Calculated properties

Calculations on TiTa2C2 (space group #71) with HSE12s yield a calculated bandgap energy of 0.00 eV.
With r2SCAN, we obtain for Sr7Pa4TiF44 (space group #1) (remark: the magnetic order is undecided) a largest site-resolved magnetic moment of 0.53 μ_B, a spontaneous magnetization of 0.03 T and a min(E_non-FM) − E_FM of 0.0 meV per magnetic atom.
Calculations on Cd4ZnHgS6 (space group #1) with PBEsol yield a formation energy per atom of -0.57 eV per atom.
With r²SCAN with HSE06 band edges, we obtain for Bi on Pb's site in Pb2ZrTiO6 (space group R3m) (site 3a at 0 0 0.5, in the growth that favours it most) (remark: further charges may be stable) an energy of formation for net charge +1 with the electron chemical potential at the VBM of -1.86 eV.
With r²SCAN with HSE06 band edges, we obtain for a Sn substitutional on Bi in Bi6Ti3TeO18 (space group #1) (at (0, 0, 0) on Wyckoff site 1a, growth optimized to form this defect) an energy of formation for net charge +1 with the electron chemical potential at the VBM of -0.02 eV, an energy of formation for net charge 0 with the electron chemical potential at the VBM of 2.29 eV and an energy of formation for net charge -1 with the electron chemical potential at the VBM of 4.21 eV.
With PBEsol, we obtain for ordered WGe0.5Si1.5 (space group #99) a Debye temperature derived from elastic moduli of 574.8 K.
Calculations on Ba2Ca4Rh (space group #139) with r2SCAN yield a spontaneous magnetization of 0.037 T and a spin polarization of the density of states at the Fermi level of -25 %.
Calculations on AgGeTeO6 (space group #15) (T/K = 600) with r2SCAN yield an a-axis lattice thermal conductivity of 5.7 W/(m K), a lattice thermal conductivity along the b axis of 6.0 W/(m K) and a κ_L,c of 2.2 W/(m K).